Simulation summary

r²SCAN+rVV10 with HSE06 band edges predicts that Nb on Mo's site in α-MoO3 (Pnma) (remark: further charges may be stable) has a full width at half maximum of the emission band at 300 K for electron capture at charge 0 of 0.70 eV.
r²SCAN shifted to the HSE06 gap predicts that beta-tin(II) tetraborate has a refractive index n (λ → ∞) of 1.91, an electronic part of the relative permittivity (ε$_{el}$) of 3.65, an optical constant n at 589 nm of 1.94, a birefringence Δn at long wavelengths of 0.028, an optical birefringence at 589 nm of 0.033 and a V$_{d}$ of 41.
DFT-r2SCAN predicts that BiCd$_{2}$O$_{2}$(PO$_{4}$) (No. 36) has an E$_{hull}$ of 0.0 meV/atom, a cohesion energy of 4.29 eV per atom, a density ρ of 6.85 g/cm^3 and a ΔE$_{f}$ with SOC of -1.757 eV per atom.
DFT-r2SCAN gives Sr$_{4}$Ag$_{3}$Ga (No. 25) a formation energy of -0.31 eV per atom.
r²SCAN+rVV10 gives Cs3CeAc3Se8 (R-3m) a V$_{zz}$ at the Cs nucleus of -9.59 ×10²¹ V/m², an EFG asymmetry parameter η at the Cs site of 0.18, a magnitude of e²qQ/h at the Cs site of 0.796 MHz, a max. NQR freq. (Cs) of 0.170 MHz, a V$_{zz}$ at the Ce nucleus of 5.90 ×10²¹ V/m² and an EFG asymmetry parameter η at the Ce site of 0.00.
PET-OMat-S (machine-learned potential) gives GaO (Immm) (+4.5% biaxial strain in the (001) plane, other dimensions held) a strain energy E$_{s}$ of 40.51 meV/atom and an average in-plane stress (σ$_{xx}$ + σ$_{yy}$)/2 (tensile > 0) of 9.351 GPa.
r²SCAN shifted to the HSE06 gap gives CTAS (calcium tantalum aluminum silicate) a n(E ⊥ c) at 589 nm of 1.74 and a c-axis refractive index at 589 nm of 1.77.
DFT-r2SCAN predicts that Ag14AlSn (Amm2) has a g(E$_{F}$) of 0.25 per eV per atom.
r²SCAN+rVV10 gives Pa$_{3}$IBr$_{7}$ (No. 156) an E$_{hull}$ of 76 meV/atom, a cohesion energy of 4.40 eV per atom, a density ρ of 6.53 g/cm^3 and a ΔE$_{f}$ with SOC of -1.439 eV per atom.
Experimentally, AlN (P63mc) has a refractive index of 2.2 (wurtzite, 300 K). DFT-PBEsol gives wurtzite AlN (P63mc) an optical absorption threshold at 10 per micron of 5.478 eV, an optical reflectance for 589 nm light of 14.41 %, an optical constant n at 589 nm of 2.224, an extinction coefficient k at 589 nm of 0.000, an optical constant n at 193 nm of 3.221 and an extinction coefficient k at 193 nm of 0.986.
DFT-r2SCAN predicts that Y$_{2}$FeCoAl$_{4}$ (No. 38) has a max. atomic-sphere spin moment m$_{s}$ of 2.21 μB.
r²SCAN+SOC gives Ca5SnSe6 (C2/m) an E$_{g}$ (r2SCAN+SOC) of 2.13 eV.
r²SCAN+rVV10 predicts that C$_{4}$H$_{8}$Cl$_{3}$NO (No. 9) has an electron DOS mass m$_{de}$ of 7.6 m0, an effective density of states for electrons at T = 300 K of 5.3e+20 per cm³, an energy distance from the lowest conduction band to the next of 0.00 eV, an effective hole mass of 5.8 m0, a valence-band density-of-states effective mass of 4.9 m0 and an effective valence band density of states (300 K) of 2.7e+20 per cm³.
DFT-r2SCAN predicts that DyMgPd (No. 189) has an ω$_{p}$ of 3.43 eV, a Fermi-surface rms average of v$_{F}$ of 3.37 ×10⁵ m/s, a resistivity–mean free path product (ρλ) of 16.3 ×10⁻¹⁶ Ω m², a minimum plasma energy ħω_p of 2.88 eV, an ω$_{p}$,max of 4.32 eV and a product of resistivity and electron mean free path along the most favourable axis of 10.4 ×10⁻¹⁶ Ω m².
r²SCAN+rVV10 with HSE06 band edges predicts that R3m GeTe(11-20) on F-43m InP(100) has a band offset VBM(film) − VBM(substrate) of 0.80 eV.
r²SCAN+rVV10 gives BiGaAlSe4 (P4/nnc) a V$_{zz}$ at the Bi nucleus of -86.2 ×10²¹ V/m², an EFG asymmetry parameter η at the Bi site of 0.00, a magnitude of e²qQ/h at the Bi site of 880 MHz, a max. NQR freq. (Bi) of 147 MHz, a V$_{zz}$ at the Ga nucleus of -1.66 ×10²¹ V/m² and an EFG asymmetry parameter η at the Ga site of 0.28.